Calculated properties

r2SCAN gives Sc6SiSe5 (C2/m) a bulk elastic modulus of 83 GPa.
HSE06 gives Hg₂Mg₂STe₂Se (Amm2) (constrained to the Cd₂Mg₂STe₂Se lattice) a calculated minimum vertical band gap of 1.178 eV.